Simulation summary

According to r²SCAN, the Ti-Ta-Mn compound TiTa5Mn4 (P4/mmm) has an energy above the convex hull of 24 meV atom⁻¹, a cohesive energy of 5.82 eV atom⁻¹, an electronic DOS g(EF) of 0.40 per eV per atom, a Sommerfeld parameter γ from the bare DOS at EF of 9.5 mJ/(mol K²), a mass density of 13.19 g/cc and an E_form (SOC) of -0.101 eV atom⁻¹.

According to r²SCAN, SrCu5Si2 (Immm) has an energy above the convex hull of 75 meV atom⁻¹, a cohesive energy of 4.00 eV atom⁻¹, an electronic DOS g(EF) of 0.36 per eV per atom, a Sommerfeld parameter γ from the bare DOS at EF of 6.72 mJ/(mol K²) and a mass density of 6.15 g/cc.

According to PBEsol+DMFT, the Ca-Ti-Ga compound CaTi2Ga4 (I4/mmm) has an electronic specific heat coefficient of 20.195 mJ/(mol K²).

According to r²SCAN, NdGaO3 (neodymium gallium oxide) (Pnma) has a vib. entropy (50 K) of 6.0 J/(mol K), a vib. entropy (100 K) of 24.5 J/(mol K), a vib. entropy (200 K) of 66.0 J/(mol K), a vib. entropy (298 K) of 102.0 J/(mol K), a vib. entropy (600 K) of 179.0 J/(mol K) and a vib. entropy (1000 K) of 240.0 J/(mol K).

According to r²SCAN, the Nb-Co-Ga compound Nb2Co2Ga (Immm) has an energy above the convex hull of 149 meV atom⁻¹, a cohesive energy of 5.18 eV atom⁻¹, an electronic DOS g(EF) of 0.87 per eV per atom, a Sommerfeld parameter γ from the bare DOS at EF of 10.20 mJ/(mol K²) and a mass density of 8.76 g/cc.

According to GGA-PBEsol, Sn3C5 (tin carbide) (P-43m) has an average linear CTE at 300 K of 5.468 10⁻⁶/K, an overall Grueneisen parameter (T = 300 K) of 1.197, a constant-pressure heat capacity (Cp) at 300 K of 142.80 J/(mol K) and a S(298.15 K) of 140.64 J/(mol K).

According to r²SCAN, the Ba-Cu-In compound Ba5Cu2In (I4/mcm) has an energy above the convex hull of 58 meV atom⁻¹, a cohesive energy of 2.68 eV atom⁻¹, an electronic DOS g(EF) of 0.87 per eV per atom, a Sommerfeld parameter γ from the bare DOS at EF of 16.48 mJ/(mol K²) and a mass density of 4.80 g/cc.

At the r²SCAN level, the Ba-Pd-Ga compound BaPdGa6 (P4/mmm) shows an energy above the convex hull of 0.0 meV atom⁻¹, a cohesive energy of 3.40 eV atom⁻¹, an electronic DOS g(EF) of 0.29 per eV per atom, a Sommerfeld parameter γ from the bare DOS at EF of 5.44 mJ/(mol K²) and a mass density of 6.80 g/cc.

At the r²SCAN level, SrCu3Ru4O12 (Im-3) shows a heat capacity at 50 K and constant volume of 38 J/(mol K), a heat capacity at 100 K and constant volume of 142 J/(mol K), a heat capacity at 200 K and constant volume of 302 J/(mol K), a heat capacity at 298 K and constant volume of 386 J/(mol K), a heat capacity at 600 K and constant volume of 466 J/(mol K) and a heat capacity at 1000 K and constant volume of 486 J/(mol K).

According to r²SCAN, the Ni-Ga-Al compound NiGa2Al6 (Immm) has an energy above the convex hull of 14 meV atom⁻¹, a cohesive energy of 3.72 eV atom⁻¹, an electronic DOS g(EF) of 0.24 per eV per atom, a Sommerfeld parameter γ from the bare DOS at EF of 5.04 mJ/(mol K²) and a mass density of 3.88 g/cc.

According to r²SCAN, the Tb-Au-Ga compound Tb3Au3Ga8 (Immm) (remark: 4f levels left out) has an energy above the convex hull of 39 meV atom⁻¹, an electronic DOS g(EF) of 0.23 per eV per atom, a Sommerfeld parameter γ from the bare DOS at EF of 7.6 mJ/(mol K²), a mass density of 10.32 g/cc and an E_form (SOC) of -0.618 eV atom⁻¹.

According to PBEsol+DMFT, the Zr-Co-Ni compound Zr2CoNi (P21/m) has an electronic specific heat coefficient of 9.664 mJ/(mol K²).

According to r²SCAN, Ti4GeC2P (P-6m2) has an energy above the convex hull of 32 meV atom⁻¹, a cohesive energy of 6.16 eV atom⁻¹, an electronic DOS g(EF) of 0.35 per eV per atom, a Sommerfeld parameter γ from the bare DOS at EF of 6.56 mJ/(mol K²) and a mass density of 5.11 g/cc.

At the PBEsol+DMFT level, PdAu2InSb (palladium gold indium antimonide) (P3m1) shows an electronic specific heat coefficient of 3.855 mJ/(mol K²).

According to r2SCAN, quasi-harmonic to first order, at constant pressure, with the electrons' part, if any, Lu3InC (lutetium indium carbide) (Pm-3m) has a constant-pressure heat capacity Cp at 300 K computed with the r2SCAN functional of 115.5 J/(mol K).

According to PBEsol+DMFT, the Mg-Ir-Ni-In compound Mg4IrNiIn2 (P-6m2) has an electronic specific heat coefficient of 11.072 mJ/(mol K²).

According to PBEsol+DMFT, the Y-Co-Pt compound Y2CoPt (P4/mmm) has an electronic specific heat coefficient of 23.212 mJ/(mol K²).

At the r²SCAN level, Sc3NS2 (P-3m1) shows an energy above the convex hull of 77 meV atom⁻¹, a cohesive energy of 5.86 eV atom⁻¹, an electronic DOS g(EF) of 0.38 per eV per atom, a Sommerfeld parameter γ from the bare DOS at EF of 5.28 mJ/(mol K²) and a mass density of 3.83 g/cc.

At the GGA-PBEsol level, SrMg2O3 (strontium magnesium oxide) (Immm) shows a frequency of the lowest Γ-point optical mode (negative values denote imaginary frequencies) of 107.5 1/cm, an average linear CTE at 300 K of 12.12 10⁻⁶/K, an overall Grueneisen parameter (T = 300 K) of 1.606, a constant-pressure heat capacity (Cp) at 300 K of 120.42 J/(mol K) and a S(298.15 K) of 114.90 J/(mol K).

According to r2SCAN+rVV10, BaThBr6 (barium thorium bromide) (Pmma) has a heat capacity at 50 K and constant volume of 104.0 J/(mol K), a heat capacity at 100 K and constant volume of 164.0 J/(mol K), a heat capacity at 200 K and constant volume of 189.6 J/(mol K), a heat capacity at 298 K and constant volume of 195.2 J/(mol K), a heat capacity at 600 K and constant volume of 198.4 J/(mol K) and a heat capacity at 1000 K and constant volume of 199.2 J/(mol K).

At the PBEsol+DMFT level, a (001)-oriented film of Fe-Rh-Al compound FeRh2Al8 (about 11 Å thick (on the ordered crystal's own axes), with Si for the outermost Al) shows an electronic specific heat coefficient of 25.93 mJ/(mol K²).

At the r²SCAN level, Ti3Mn5P4 (titanium manganese phosphide) (Pm) shows an energy above the convex hull of 14 meV atom⁻¹, a cohesive energy of 4.56 eV atom⁻¹, an electronic DOS g(EF) of 0.51 per eV per atom, a Sommerfeld parameter γ from the bare DOS at EF of 14.5 mJ/(mol K²) and a mass density of 5.84 g/cc.

According to r²SCAN, the La-Ir-Zn compound La2Ir2Zn3 (C2/m) has an energy above the convex hull of 16 meV atom⁻¹, a cohesive energy of 4.39 eV atom⁻¹, an electronic DOS g(EF) of 0.49 per eV per atom, a Sommerfeld parameter γ from the bare DOS at EF of 8.12 mJ/(mol K²), a mass density of 10.05 g/cc and an E_form (SOC) of -0.590 eV atom⁻¹.

According to r²SCAN, the Sc-Mg-Hf compound Sc4Mg2Hf (Cmmm) has an energy above the convex hull of 108 meV atom⁻¹, a cohesive energy of 3.62 eV atom⁻¹, an electronic DOS g(EF) of 0.85 per eV per atom, a Sommerfeld parameter γ from the bare DOS at EF of 14.00 mJ/(mol K²), a mass density of 3.97 g/cc and an E_form (SOC) of 0.081 eV atom⁻¹.